First-principles data

Task: estimate the optPBE-vdW result for CuAgIrBr6 (R3) (under biaxial strain of +2.4% in the (0001) plane) (remark: doubtful: the smearing may have much effect on the result).
Answer: spin polarization around the Fermi energy -36.44 % and largest local spin magnetic moment μ_spin 0.288 μ_B

Task: estimate the r²SCAN with HSE06 band edges result for a substitutional Ca impurity at the La site (Ca_La) in lanthanum carbonate fluoride (P-62m) (at the defect's most favorable μ limit) (remark: further charges may be stable; The perfect crystal gains by a distortion that a defect or a carrier set off in another calculation, so it is probably unstable at 0 K, and these numbers are for the undistorted form).
Answer: defect formation energy at the valence band maximum (q = -1) 2.66 eV

Task: estimate the r²SCAN result for CaMg2WN4 (Pmn21).
Answer: elastic stiffness constant C11 200 GPa, elastic stiffness constant C12 115 GPa, elastic stiffness constant C13 95.8 GPa, elastic stiffness constant C22 163 GPa, elastic stiffness constant C23 72.0 GPa and elastic stiffness constant C33 147 GPa

Task: estimate the r²SCAN result for Ca2TiVN4 (R-3m) (remark: the magnetic order is undecided).
Answer: net magnetization 0.00 μ_B/atom